crystal	symmetry	functional	remark	result
Y$_3$Zr$_2$PbSn$_2$	Cmcm	DFT (r2SCAN)	-	conventional cell volume 837.8 Å³; number of formula units Z 4
Sc$_4$SiTe$_3$	P2/c	DFT (r2SCAN)	-	conventional cell volume (16 atoms) 391.2 Å³
In$_2$NAs	Pmc2$_1$	r2SCAN-L	-	conventional cell volume 171.8 Å³; number of formula units Z 2
Nb$_3$Ru$_2$Mo$_3$	Immm	DFT (r2SCAN)	-	conventional cell volume (16 atoms) 255.6 Å³
SrAg$_2$Sn$_2$	I4/mmm	DFT (r2SCAN)	-	conventional cell volume 256.8 Å³; number of atoms in the cell 10
TlPO3	P21/c	hybrid DFT (HSE06)	-	conventional cell volume 346.9 Å³; number of atoms in the cell 20; volume per atom 17.34 Å³
Nb$_3$Cu	Pm$\bar{3}$n	DFT (PBEsol)	-	conventional cell volume (Z = 2) 129.2 Å³
Ta4O7Cl5	Pmmm	DFT (r2SCAN)	-	conventional cell volume (Z = 4) 1437 Å³
KNi$_2$S$_2$	I4/mmm	hybrid DFT (HSE06)	doubtful: it relaxed to a cell whose proportions differ from the given one's by over 8%	conventional cell volume (10 atoms) 184.9 Å³; volume per atom 18.49 Å³
Sc3GaN	Pm-3m	DFT (r2SCAN)	-	conventional cell volume (5 atoms) 83.40 Å³
Cs$_2$LiWF$_6$	Fm$\bar{3}$m	PET-MAD-S 1.6 (machine-learned potential)	-	conventional cell volume 637.8 Å³; number of atoms in the cell 40
CoVOF$_5$	P3$_1$	PBE+U	-	conventional cell volume 327.8 Å³; number of formula units Z 3